In the lab, O3Te (R-3c) shows a density of 5.08 g/cm³ (288 to 298 K) and a formation enthalpy of -352 kJ/mol. We ran r2SCAN meta-GGA on beta-O3Te and found that its energy above hull is 0.0 meV/atom, its cohesive energy is 3.63 eV/atom, its density is 6.32 g/cm³ and its formation energy with spin-orbit coupling is -0.913 eV/atom. We ran r2SCAN meta-GGA on LiYb2IrO6 (P21/c) and found that its energy above hull is 23 meV/atom, its cohesive energy is 5.36 eV/atom, its density is 9.65 g/cm³ and its formation energy with spin-orbit coupling is -2.410 eV/atom. We ran r²SCAN+rVV10 on BeK2S4Sn (I-4) and found that its energy above hull is 28 meV/atom, its cohesive energy is 3.80 eV/atom, its density is 2.85 g/cm³ and its formation energy with spin-orbit coupling is -1.106 eV/atom. When Cs3La(N3)6 (P-1) is calculated with r2SCAN meta-GGA, the energy above hull is 90 meV/atom, the cohesive energy is 4.35 eV/atom and the density is 3.29 g/cm³.